Simulation summary

Calculations on a W0.75Mo0.25S2/In2Se3-oct heterobilayer with r2SCAN+rVV10 with HSE06 band edges (remark: this method failed a lab check: barrier for holes) yield a hole barrier from In2Se3-oct into W0.75Mo0.25S2 of -0.807 eV. Calculations on an In2Se3-tet/SiH heterobilayer with r2SCAN+rVV10 with HSE06 band edges (remark: this method failed a lab check: barrier for holes) yield a hole barrier from SiH into In2Se3-tet of -0.046 eV. With r2SCAN+rVV10 with HSE06 band edges, we obtain for a MgBr2/phosphorene heterobilayer (remark: this method failed a lab check: barrier for holes) a hole barrier from phosphorene into MgBr2 of 2.68 eV. Calculations on a MoSSe/GeS heterobilayer with r2SCAN+rVV10 with HSE06 band edges (remark: this method failed a lab check: barrier for holes) yield a hole barrier from GeS into MoSSe of 0.0760 eV. With r2SCAN+rVV10 with HSE06 band edges, we obtain for an In2Se3-tet/Bi2Se3 heterobilayer (remark: unreliable, as it has next to no gap; this method failed a lab check: barrier for holes) a hole barrier from Bi2Se3 into In2Se3-tet of -0.827 eV. Calculations on a Bi2Te2S/SnS2 heterobilayer with r2SCAN+rVV10 with HSE06 band edges (remark: this method failed a lab check: barrier for holes) yield a hole barrier from SnS2 into Bi2Te2S of -1.65 eV. Calculations on a MoSe2/PtSSe heterobilayer with r2SCAN+rVV10 with HSE06 band edges (remark: this method failed a lab check: barrier for holes) yield a hole barrier from PtSSe into MoSe2 of -0.354 eV. With r2SCAN+rVV10 with HSE06 band edges, we obtain for a W0.75Mo0.25S2/WTe2 heterobilayer (remark: this method failed a lab check: barrier for holes) a hole barrier from WTe2 into W0.75Mo0.25S2 of 1.189 eV.